Simulation summary

SrTiGe (space group P4/nmm); PBEsol+DMFT; electronic specific heat coefficient 12.750 mJ/(mol K²)
monoclinic CoSi (space group P21/c); PBEsol+DMFT at 600 K with a fixed double counting, paramagnetic; DMFT gap in the paramagnetic phase 0.0 eV; correlation-induced mass enhancement calculated with DMFT 1.30; Sommerfeld coefficient γ per formula unit from DMFT 1.6 mJ/(mol K²); maximum root-mean-square z component of the instantaneous local moment in DMFT 1.32 μB; DMFT long-time local moment along one axis in the paramagnetic state, maximum over sites 0.08 μB [experiment: CoSi (P213): Sommerfeld coefficient = 1.3 mJ/(mol K²)]
tetragonal CrNi14Ge (space group P4/mmm); r²SCAN; E above hull 31 meV atom⁻¹; E_coh 4.56 eV per atom; density of states at the Fermi level 1.06 per eV per atom; bare electronic specific heat coefficient γ 39.8 mJ/(mol K²); ρ 9.08 g/cm^3
W4Rh (space group I4/m), on the lattice of W4Ag; PBEsol+DMFT; electronic specific heat coefficient 13.125 mJ/(mol K²)
Eu(OH)I (space group C2/m); r²SCAN; vibrational entropy S_vib at T = 50 K 26.8 J/(mol K); vibrational entropy S_vib at T = 100 K 57.6 J/(mol K); vibrational entropy S_vib at T = 200 K 100.4 J/(mol K); vibrational entropy S_vib at T = 298 K 130.4 J/(mol K); vibrational entropy S_vib at T = 600 K 189.6 J/(mol K); vibrational entropy S_vib at T = 1000 K 235.2 J/(mol K)
TaGe (space group P213); r²SCAN; heat capacity at 50 K and constant volume 13.8 J/(mol K); heat capacity at 100 K and constant volume 32.2 J/(mol K); heat capacity at 200 K and constant volume 44.0 J/(mol K); heat capacity at 298 K and constant volume 47.2 J/(mol K); heat capacity at 600 K and constant volume 49.2 J/(mol K); heat capacity at 1000 K and constant volume 49.6 J/(mol K)
Tb8Rh5C12 (space group C2/m); r²SCAN; E above hull 0.0 meV atom⁻¹; density of states at the Fermi level 0.21 per eV per atom; bare electronic specific heat coefficient γ 12.8 mJ/(mol K²); ρ 8.71 g/cm^3
monoclinic Ta2V2Mo3 (space group C2/m); r²SCAN; E above hull 85 meV atom⁻¹; E_coh 6.11 eV per atom; density of states at the Fermi level 0.82 per eV per atom; bare electronic specific heat coefficient γ 13.58 mJ/(mol K²); ρ 11.45 g/cm^3; formation energy per atom including spin-orbit coupling -0.096 eV per atom
cubic ordered Ni3Ge0.5Si0.5 (space group Fm-3m); r2SCAN, harmonic, at constant volume; isochoric heat capacity at 298 K from r2SCAN harmonic lattice dynamics 90.8 J/(mol K)
Sc2NiSi (space group P21/m); r²SCAN; E above hull 33 meV atom⁻¹; E_coh 5.05 eV per atom; density of states at the Fermi level 0.19 per eV per atom; bare electronic specific heat coefficient γ 1.84 mJ/(mol K²); ρ 4.19 g/cm^3
hexagonal Sc3CoIn (space group P63/mmc); PBEsol+DMFT; electronic specific heat coefficient 13.725 mJ/(mol K²)
monoclinic Y5Ru2O12 (space group C2/m); r²SCAN; heat capacity at 50 K and constant volume 42 J/(mol K); heat capacity at 100 K and constant volume 139 J/(mol K); heat capacity at 200 K and constant volume 291 J/(mol K); heat capacity at 298 K and constant volume 369 J/(mol K); heat capacity at 600 K and constant volume 443 J/(mol K); heat capacity at 1000 K and constant volume 462 J/(mol K)
tetragonal Hf4AlGe (space group I422); r²SCAN; E above hull 0.0 meV atom⁻¹; E_coh 6.03 eV per atom; density of states at the Fermi level 0.58 per eV per atom; bare electronic specific heat coefficient γ 8.16 mJ/(mol K²); ρ 11.46 g/cm^3; formation energy per atom including spin-orbit coupling -0.543 eV per atom
La6CoPtIn2 (space group P-1); r²SCAN; E above hull 98 meV atom⁻¹; E_coh 4.37 eV per atom; density of states at the Fermi level 0.74 per eV per atom; bare electronic specific heat coefficient γ 17.4 mJ/(mol K²); ρ 6.68 g/cm^3; formation energy per atom including spin-orbit coupling -0.481 eV per atom
cubic Mg3Pd20Si6 (space group Fm-3m); r²SCAN; E above hull 6 meV atom⁻¹; E_coh 4.63 eV per atom; density of states at the Fermi level 0.36 per eV per atom; bare electronic specific heat coefficient γ 24.6 mJ/(mol K²); ρ 8.98 g/cm^3
tetragonal Pd4Cu5 (space group I4/mmm); PBEsol+DMFT; electronic specific heat coefficient 6.147 mJ/(mol K²)